Simulation summary

KBOC (space group R3m) by r²SCAN → bulk modulus divided by modulus of rigidity 1.54, longitudinal wave velocity 6.62 km s⁻¹, transverse acoustic velocity 3.90 km s⁻¹, average sound speed v_avg 4.33 km s⁻¹, characteristic Debye temperature Θ 548 K, theoretical minimum κL 1.5 W/(m K)
Y4PTeSe2 (space group P2/m) by r2SCAN+rVV10 (remark: metallic, and in good metals electrons carry most of the heat) → bulk modulus divided by modulus of rigidity 1.68, longitudinal wave velocity 5.04 km s⁻¹, transverse acoustic velocity 2.90 km s⁻¹, average sound speed v_avg 3.22 km s⁻¹, characteristic Debye temperature Θ 329 K, theoretical minimum κL 0.71 W/(m K)
LaY2MgAu4 (space group R-3m) by r²SCAN (remark: metallic, and in good metals electrons carry most of the heat) → bulk modulus divided by modulus of rigidity 3.47, longitudinal wave velocity 3.10 km s⁻¹, transverse acoustic velocity 1.41 km s⁻¹, average sound speed v_avg 1.59 km s⁻¹, characteristic Debye temperature Θ 166 K, theoretical minimum κL 0.41 W/(m K)
Mo2CuGa5 (space group P-4m2) by r²SCAN (remark: metallic, and in good metals electrons carry most of the heat) → bulk modulus divided by modulus of rigidity 1.59, longitudinal wave velocity 5.83 km s⁻¹, transverse acoustic velocity 3.40 km s⁻¹, average sound speed v_avg 3.78 km s⁻¹, characteristic Debye temperature Θ 461 K, theoretical minimum κL 1.2 W/(m K)
La2YAu2 (space group P4/mbm) by r²SCAN (remark: metallic, and in good metals electrons carry most of the heat) → bulk modulus divided by modulus of rigidity 3.97, longitudinal wave velocity 3.11 km s⁻¹, transverse acoustic velocity 1.35 km s⁻¹, average sound speed v_avg 1.53 km s⁻¹, characteristic Debye temperature Θ 149 K, theoretical minimum κL 0.35 W/(m K)
Cs5AsP4S12 (space group P42/m) by r2SCAN+rVV10 → bulk modulus divided by modulus of rigidity 1.71, longitudinal wave velocity 2.80 km s⁻¹, transverse acoustic velocity 1.61 km s⁻¹, average sound speed v_avg 1.78 km s⁻¹, characteristic Debye temperature Θ 172 K, theoretical minimum κL 0.35 W/(m K)
CrFeRh2 (space group Pmmm) by r²SCAN (remark: metallic, and in good metals electrons carry most of the heat) → bulk modulus divided by modulus of rigidity 1.76, longitudinal wave velocity 6.05 km s⁻¹, transverse acoustic velocity 3.44 km s⁻¹, average sound speed v_avg 3.82 km s⁻¹, characteristic Debye temperature Θ 481 K, theoretical minimum κL 1.3 W/(m K)
HfZrZnN (space group Cmcm) by r²SCAN (remark: metallic, and in good metals electrons carry most of the heat) → bulk modulus divided by modulus of rigidity 1.59, longitudinal wave velocity 5.48 km s⁻¹, transverse acoustic velocity 3.21 km s⁻¹, average sound speed v_avg 3.56 km s⁻¹, characteristic Debye temperature Θ 427 K, theoretical minimum κL 1.1 W/(m K)